Calculated properties

With r2SCAN, we obtain for NiRh3Be3 (space group R-3) a volume of the conventional unit cell (hexagonal axes, 42 atoms) of 446.5 Å³ and a volume per atom of 10.63 Å³.

With PBEsol, we obtain for NaS (disodium disulfide) (space group I4/mmm) a unit cell volume of 227.4 Å³ and a number of atoms in the cell of 8.

Calculations on YBO2Se (space group Cmc21) with HSE06 yield a unit-cell volume (Z = 4) of 388.5 Å³.

Calculations on Ag3VO4 (space group Imm2) with PBEsol yield a cell volume (Z = 2) of 247.8 Å³ and a volume per atom of 15.49 Å³.

Calculations on NbRu5NiAl5 (space group I-4m2) with optB86b-vdW yield a cell volume V of 326.8 Å³ and a number of formula units Z of 2.

Calculations on NbZnI4 (space group C2/m) with rev-vdW-DF2 yield a cell volume of 379.1 Å³ and a number of atoms in the cell of 12.

Calculations on CaHf31C16N16 (space group Cm) with r2SCAN yield a cell volume of 1551 Å³ and a number of atoms in the cell of 128.

With LDA, we obtain for geikielite (magnesium titanium trioxide) a cell volume (hexagonal axes, Z = 6) of 297.2 Å³.